DFT results

Mg2Pt3O8 in #12 by DFT-r2SCAN -> mean atomic volume 11.6 Å3/atom
keatite (SiO2) by DFT-r2SCAN -> total (electronic + ionic) dielectric constant 4.3 [measured: SiO2 (phase not stated): static permittivity = 3.9]
LiCuGa2O4 in P-6m2 by DFT-r2SCAN -> electron effective mass 0.39 m_0
MgYSc2O in #123, neutral vacant O site (Va_{O}), calculated in a cell of 30 atoms by DFT-HSE06 -> electronic DOS in a window of about ±0.4 eV centered on the Fermi energy 0.607 states/eV per atom
TbCoSi2 in Cmcm by DFT-r2SCAN -> average net Bader charge per Tb atom 1.58 e, average net Bader charge per Co atom -0.99 e, average net Bader charge per Si atom -0.29 e
Pd(100) [Fm-3m]/ZnIn2Te4(100) [I-4] interface by r2SCAN+rVV10 -> shortest film–substrate distance 2.45 Å, interfacial dipole shift -0.561 eV
ZrMo3S5Te3 in #156 by HSE06+D3(BJ) -> lowest optical-branch frequency at the BZ center (negative for an imaginary mode) 23.24 cm-1
K2HgAcF8 in #2 by DFT-r2SCAN -> convex hull distance ΔE_hull 53 meV/atom, E_coh 4.00 eV/atom, density 5.25 g/cm^3, ΔEf with SOC -2.943 eV/atom
Na3Cd2HfO6 in #12 by DFT-HSE06 -> size of the largest magnetic moment inside any oxygen atomic sphere 0.18 μB
ScCo2B2C in #139 by DFT-r2SCAN -> average net Bader charge per Sc atom 1.78 e, average net Bader charge per Co atom -0.04 e, average net Bader charge per B atom 0.42 e, average net Bader charge per C atom -2.53 e
ZrAuZn3 in P21/m by DFT-r2SCAN -> interband contribution to ε2 at 3 eV 15, interband contribution to ε2 at 5 eV 10
RbV3O6(SeO3)2 in #173 by DFT-r2SCAN -> effective mass of conduction electrons within the a–b plane 7.7 m_0, effective mass of electrons along the crystallographic c axis 25 m_0
Co3NiAlSi3 in P1 by DFT-r2SCAN -> density 6.62 g/cm^3, signed distance to the hull of all other phases (positive above) 20 meV/atom, E_coh 5.06 eV/atom, DOS at the Fermi level 0.14 per eV per atom
AlRhO3 in #12 by DFT-r2SCAN -> r2SCAN-BTE κl ∥ a at room temperature 35.55 W/(m·K), lattice contribution to the thermal conductivity along b at room temperature (Boltzmann transport, r2SCAN meta-GGA) 92.48 W/(m·K), κL,c(300 K) from DFT (r2SCAN) + phonon BTE 40.46 W/(m·K), mean free path above which phonons carry half of the heat at room temperature (Boltzmann transport, r²SCAN) 110.8 nm, Tr(κL)/3 of the isotopically pure material at room temperature (BTE, r2SCAN functional) 57.20 W/(m·K), relative weight of four-phonon processes in the scattering of heat-conducting phonons at room temperature (r2SCAN Boltzmann transport) 3.3 %
C10H8Br4N2Pt in #7 by DFT-HSE06 -> calculated Eg 3.03 eV
SrGe3S4 in #6, calculated at 600 K by DFT-r2SCAN -> phonon frequency below which 50% of the heat is carried 52 cm-1, phonon frequency below which 90% of the heat is carried 145 cm-1
Sc4Ru2ZnAl in P4/mmm, (101) surface by DFT-r2SCAN -> surface energy 1.62 J m⁻²
2H-ZnS, Fe substitutional on Zn (Fe_{Zn}) by r2SCAN with HSE06 band edges -> E(+/0) - E_VBM 1.08 eV, E_CBM - E(+/0) 2.36 eV, E(0/-) - E_VBM 2.90 eV, E_CBM - E(0/-) 0.54 eV [measured: ZnS (phase not stated): defect level above the valence band = 2.01 eV (for Fe, donor (0/+), substitutional on cation site)]
crystalline NbRu on a-HfO2, interfacial oxygen 7 nm⁻² by DFT-r2SCAN (remark: a learned potential made the glass; this method failed its lab check) -> effective work function of the metal on the dielectric 4.461 eV
Sc2AlN in #15 by DFT-r2SCAN -> worst-axis ρ0λ 103 ×10⁻¹⁶ Ω m²
Ca2Mg4Se3S3 in #13, m/n superlattice, m = 2, n = 2 by DFT-PBEsol -> formation energy from the elements -1.60 eV/atom
Cs3B3O4(OH)4·2H2O in #36 by DFT-r2SCAN -> me* along a 0.51 m_0, effective mass of electrons along the crystallographic c axis 0.55 m_0, electron effective mass me* along the b direction 0.55 m_0
Ba2HgIn3 in #8 by DFT-r2SCAN -> formation energy from the elements -0.63 eV/atom
Sc4Sn3 in #220 by DFT-PBEsol -> K0 76 GPa
YMnPaO6 in #149 by r2SCAN+U -> electron effective mass 20.00 m_0
Hf3CSb in Cmcm by DFT-r2SCAN -> Sb 5p orbital occupancy per atom 3.6, centroid of the occupied Sb 5p PDOS (EF = 0) -4.03 eV
PtGaO4 in #109, calculated at 300 K by DFT-r2SCAN -> phononic part of the thermal conductivity for heat flow along the crystallographic a axis 21 W/(m·K), κ_lat (b axis) 21 W/(m·K), lattice thermal conductivity κl in the c direction 26 W/(m·K)
SrAu4In in #216 by DFT-r2SCAN -> mean atomic volume 21.3 Å3/atom
chalcopyrite CuGaTe2, Ga self-interstitial (Ga_{i}) by DFT-HSE06 -> E(+/0) - E_VBM 1.35 eV, E_CBM - E(+/0) 0.04 eV
Cs2UBr2F4 in #71 by r2SCAN+U -> convex hull distance ΔE_hull 127 meV/atom, density 4.57 g/cm^3
Ba2CoRuO6 in #12 by r2SCAN+U (remark: without LO-TO splitting) -> maximum zone-center phonon frequency (no LO-TO splitting) 711 cm-1
Ca3Mg2In in #123 by DFT-r2SCAN -> width of the hyperbolic frequency range 0.00 eV, average interband ε₂ between 800 and 2500 nm 16